r2SCAN meta-GGA gives LaScCu4 in P6/mmm a density of 6.74 g/cm^3, an energy relative to competing phases of 9 meV per atom, a crystal binding energy relative to isolated atoms of 4.13 eV per atom and a DOS at the Fermi level of 0.61 per eV per atom.

r2SCAN meta-GGA gives monoclinic TlCa2BiO6 in #14 a density of 7.12 g/cm^3, an energy relative to competing phases of -4 meV per atom and a crystal binding energy relative to isolated atoms of 4.45 eV per atom.

r2SCAN meta-GGA predicts that orthorhombic TiCuSb in #63 has a density of 7.61 g/cm^3, an energy relative to competing phases of 175 meV per atom, a crystal binding energy relative to isolated atoms of 3.91 eV per atom and a DOS at the Fermi level of 0.34 per eV per atom.

GGA-PBEsol gives fcc Hf a density of 13.73 g/cm^3, a mean nearest-neighbour distance of 3.126 Å, a lattice parameter along the a axis of 4.420 Å and an average of the 12 shortest interatomic distances from the Hf site of 3.126 Å. Measurements on Hf (hcp, P63/mmc) find a density of 13.31 g/cm³.

r2SCAN+rVV10 gives orthorhombic RbCaBr3 in #62 a density of 3.55 g/cm^3 and a crystal binding energy relative to isolated atoms of 3.71 eV per atom.

r2SCAN+U gives LiCoScF6 in P312 a density of 3.70 g/cm^3 and an energy relative to competing phases of 5 meV per atom.

r2SCAN meta-GGA predicts that LuPdIn in P-62m has a density of 10.58 g/cm^3, an energy relative to competing phases of -39 meV per atom, a crystal binding energy relative to isolated atoms of 4.47 eV per atom and a DOS at the Fermi level of 0.70 per eV per atom.

r2SCAN meta-GGA gives monoclinic SrV3S6 in #12 a density of 3.34 g/cm^3, an energy relative to competing phases of 12 meV per atom and a crystal binding energy relative to isolated atoms of 4.77 eV per atom.

r2SCAN meta-GGA predicts that tetragonal CoV2O6 in #139 has a density of 1.78 g/cm^3, an energy relative to competing phases of 27 meV per atom and a crystal binding energy relative to isolated atoms of 5.67 eV per atom.

r2SCAN meta-GGA predicts that monoclinic Li3In3Sn2Si in #9 has a density of 4.96 g/cm^3, an energy relative to competing phases of 19 meV per atom and a crystal binding energy relative to isolated atoms of 2.83 eV per atom.

DFT-LDA gives tetragonal MgBeI4 in #82 a density of 4.41 g/cm^3.

r2SCAN meta-GGA gives rhombohedral LiLuSe2 in #166 a density of 6.36 g/cm^3, an energy relative to competing phases of -60 meV per atom and a crystal binding energy relative to isolated atoms of 4.65 eV per atom.

r2SCAN+rVV10 predicts that Rb2CuGaBr6 in I4/m has a density of 4.65 g/cm^3, an energy relative to competing phases of 72 meV per atom and a crystal binding energy relative to isolated atoms of 2.99 eV per atom.

r2SCAN+rVV10 predicts that orthorhombic Li2Si2O5 in #37 has a density of 2.48 g/cm^3, an energy relative to competing phases of 1 meV per atom and a crystal binding energy relative to isolated atoms of 5.87 eV per atom. When Li2Si2O5 (Ccc2) is measured, the density is 2.454 g/cm³ (orthorhombic).

r2SCAN meta-GGA gives cubic CaMo2Al20 in #227 a density of 3.35 g/cm^3, an energy relative to competing phases of 21 meV per atom, a crystal binding energy relative to isolated atoms of 3.87 eV per atom and a DOS at the Fermi level of 0.39 per eV per atom.

r2SCAN meta-GGA predicts that Y2MnCo3 in C2/c has a density of 6.98 g/cm^3, a crystal binding energy relative to isolated atoms of 4.38 eV per atom and a DOS at the Fermi level of 0.46 per eV per atom.

r2SCAN meta-GGA predicts that cubic KSrAlH6 in #216 has a density of 2.38 g/cm^3, an energy relative to competing phases of 4 meV per atom and a crystal binding energy relative to isolated atoms of 2.67 eV per atom.

r2SCAN meta-GGA gives tetragonal RbAuS2 in #127 a density of 5.36 g/cm^3 and a crystal binding energy relative to isolated atoms of 3.23 eV per atom.

r2SCAN meta-GGA predicts that tetragonal NaB5C in #139 has a density of 2.21 g/cm^3, an energy relative to competing phases of 15 meV per atom and a crystal binding energy relative to isolated atoms of 5.84 eV per atom.

r2SCAN meta-GGA predicts that NaVN2 in P4/nmm has a density of 3.35 g/cm^3 and a crystal binding energy relative to isolated atoms of 4.74 eV per atom.

r2SCAN+rVV10 gives trigonal Pt3Sn2Te2 in #164 a density of 11.56 g/cm^3, an energy relative to competing phases of 18 meV per atom, a crystal binding energy relative to isolated atoms of 4.85 eV per atom and a DOS at the Fermi level of 0.37 per eV per atom.

rev-vdW-DF2 predicts that monoclinic AgPb7I16 in #12 has a density of 6.01 g/cm^3 and an energy relative to competing phases of 20 meV per atom.

GGA-PBE gives orthorhombic Na2(OH)I in #62 a density of 2.25 g/cm^3, an energy relative to competing phases of 5 meV per atom and a crystal binding energy relative to isolated atoms of 3.07 eV per atom.

r2SCAN+U predicts that tetragonal LiCr2F6 in #102 has a density of 3.66 g/cm^3.